Within DFT (PBEsol), ordered Sc₀.₅Ga₀.₅N (R3̄m, No. 166) (-0.5% biaxial strain in the (0001) plane) is found to have a B0 of 227 GPa. Within hybrid DFT (HSE06), Cs₂KMg₃P₃ (P6̄2m, No. 189) is found to have a theoretical direct gap Eg^dir of 1.55 eV. Within r²SCAN+rVV10, KScS2 (P63/mmc) is found to have a theoretical direct gap Eg^dir of 2.89 eV. ordered Ga₀.₅Al₀.₅N (P4/mmm, No. 123) (-1% uniaxial strain along [001]) was studied in DFT (r2SCAN), where its strain energy per atom equals 0.900 meV atom⁻¹ and its uniaxial stress (tension positive) equals -3.154 GPa. Within an independent-particle absorption spectrum (r²SCAN+D4, shifted to HSE06's gap), POBr₉ (P2₁/m, No. 11) is found to have an independent-particle electronic dielectric constant of 4.11, an independent-particle birefringence Δn in the long-wavelength limit of 0.587, a static refractive index in the independent-particle approximation of 2.03, a Vd of 7.4 and a theoretical offset of the absorption edge above Eg of 0.11 eV. PNH3Cl3 (P21/m) (no spin) was studied in r²SCAN+D4, where its density equals 1.95 g/cc. Within DFT (PBEsol), the (102) surface of ThPd2Si2 (I4/mmm) is found to have an electron work function of 3.79 eV. Within DFT (PBE), the rock salt lanthanum monoselenide(001) surface (15.3 Å film) is found to have an electron work function of 2.49 eV. KCr₂OF₅ (P4/mmm, No. 123) was studied in DFT (PBE), where its theoretical E_gap equals 0.74 eV. Within LDA against the same structure, delta-tantalum nitride (Fm3̄m, No. 225) (compare: structure) is found to have a ΔE (LDA) relative to the lower-lying structure reported for this attempt of 286 meV atom⁻¹. Ti2CGe MAX phase (P63/mmc) was studied in PET-MAD-S 1.6 (machine-learned potential), where its cell volume per atom equals 13.3 Å³/atom. Mn3Ni4Sn (I4/mmm) was studied in DFT (r2SCAN), where its density equals 8.21 g/cc, its energy relative to competing phases equals 34 meV atom⁻¹, its cohesive energy per atom equals 4.18 eV/atom and its electronic density of states at the Fermi level N(EF) equals 0.48 per eV per atom. Within DFT (r2SCAN), Cs₈Zr₄SbF₂₁ (P1, No. 1) is found to have a density of 4.32 g/cc and a cohesive energy per atom of 4.89 eV/atom. cubic spinel cobalt ferrite (transition: Curie) was studied in r²SCAN+U fit to orders, Monte Carlo, where its Curie temperature from energy mapping equals 274 K. In the lab, it shows a Curie temperature of 793 K. Tl₂FeIF₄ (Amm2, No. 38) was studied in hybrid DFT (HSE06), where its theoretical E_gap equals 1.31 eV. A sheet of 2H-WSSe (P6₃mc, No. 186) (2 layers) was studied in HSE06@PBE (remark: doubtful), where its surface ionization potential (IP) equals 4.50 eV. Within r²SCAN+D4, P₂O₂Cl₂F₂ (P2₁/m, No. 11) is found to have a magnetic moment of 0.00 Bohr magnetons per atom. Within r²SCAN+rVV10, ZrSiSb (P4/nmm) is found to have a density of 6.61 g/cc, an energy relative to competing phases of 10 meV atom⁻¹, a cohesive energy per atom of 5.19 eV/atom and an electronic density of states at the Fermi level N(EF) of 0.33 per eV per atom. VPt2Si3 (Pmc21) (-2.4% biaxial strain in the (001) plane) was studied in PET-OMAD-S (machine-learned potential), where its cell volume per atom equals 13.6 Å³/atom. Within DFT (PBEsol), cubic potassium antimonide (remark: without LO-TO splitting) is found to have an ω_max(Γ) of 117 cm^-1. Within optB88-vdW, WC-type niobium nitride is found to have a density of states N(E) averaged over approximately EF ± 0.2 eV of 0.114 states/eV per atom. Within VASP (PBEsol), AlSb grown in a hydrogen ambient (10^−1 bar, 450 °C, anion share 0.5) with Mg at a doping level of 10^17.6 cm⁻³ and given a post-growth anneal at 450 °C (remark: an upper limit) is found to have a log10 of the compensating charge concentration in cm⁻³ of 12. Within r²SCAN+rVV10, TlAgS (Pnma) is found to have a theoretical E_gap of 1.02 eV. MoO(OH) (Pmn21) was studied in DFT (r2SCAN), where its density equals 5.99 g/cc, its energy relative to competing phases equals 99 meV atom⁻¹ and its cohesive energy per atom equals 4.89 eV/atom.